Within r2SCAN, the (0001) face of rhombohedral Ca3Ni7B2 in R-3m, No. 166 (outermost layer Ni, subsurface Ca and, on the other side, outermost layer Ca, subsurface 3 Ni) is found to have a surface energy γ̄ (mean of top and bottom surfaces) of 1.35 J m⁻² and a directionally averaged mean tensile surface stress f of 1.9 N/m. The (10-11) face of rhombohedral Hf6InN in R-3, No. 148 (outermost layer Hf, subsurface Hf and Hf and, on the other side, outermost layer In, subsurface Hf) was studied in r2SCAN, where its surface energy γ̄ (mean of top and bottom surfaces) equals 1.96 J m⁻² and its directionally averaged mean tensile surface stress f equals 1.5 N/m.